DFT results

Formula & Space group & System & Method & Remark & Result \\
\hline
Sc$_3$Pt$_2$Sn$_3$ (10-10) surface & No. 189 & 12.8 Å film & r²SCAN+SOC & doubtful: it includes the strain energy of another functional's geometry & surface energy 1.43 J/m2 \\
LiBSe$_2$ & No. 122 & - & r²SCAN & - & energy above hull 9 meV/atom; cohesive energy 3.87 eV/atom; density 4.10 g/cm³ \\
tetragonal Ga$_2$AsP(100) [zincblende (110)] with a trigonal TiTe$_2$(0001) overlayer & - & - & r²SCAN+rVV10 & this method failed a lab check: work of separation & work of separation 0.25 J/m² \\
UWB$_4$ & No. 65 & neutral W vacancy, 24-atom cell & LDA & - & density of states within about 0.4 eV of the Fermi level 0.845 states/eV per atom; largest spin moment on one atom 0.000 μB \\
La$_2$CoGaO$_6$ & No. 148 & - & r²SCAN+U & - & computed least direct gap 2.42 eV \\
4H-carborundum & - & N$_{i}$ migration, net charge 0, unpaired electrons: 1 & r²SCAN & this method missed its lab check & migration barrier (within the (0 0 1) plane) 2.44 eV \\
Ta$_2$TiSiC$_4$ & No. 156 & P3m1 order with 30% unlike pairs & r²SCAN & - & formation energy -0.18 eV/atom \\
ordered SnS$_{0.75}$Se$_{0.25}$ & No. 47 & - & WC & - & highest zone-centre vibration of the computed cell 211.8 cm⁻¹ \\